Computed values

## SrV2O6 [C2/m]
GAM results
unit cell volume: 299.9 Å³
number of atoms in the cell: 18

## tetragonal Cu4MnSe4 [No. 121]
DFT-r2SCAN results
unit cell volume (Z = 2): 349.1 Å³

## monoclinic GdMo5O8 [No. 14]
r2SCAN+U results
unit cell volume: 710.6 Å³
number of atoms in the cell: 56

## tetragonal LaNi2B2C [No. 139]
MACE-MPA-0 (machine-learned potential) results
unit cell volume (Z = 2): 141.7 Å³
volume per atom: 11.81 Å³

## tetragonal Rh3Sb [No. 139]
DFT-HSE06 results
unit cell volume: 119.2 Å³
number of atoms in the cell: 8

## orthorhombic Ag2SnSe3 [No. 43]
MACE-MPA-0 (machine-learned potential) results
unit cell volume (96 atoms): 2745 Å³
volume per atom: 28.59 Å³

## monoclinic Ca2NiMoO6 [No. 12]
r2SCAN+U results
unit cell volume (Z = 2): 229.2 Å³

## tetragonal MgCd4Te5 [No. 82]
DFT-r2SCAN results
unit cell volume: 698.9 Å³
number of formula units Z: 2
volume per atom: 34.94 Å³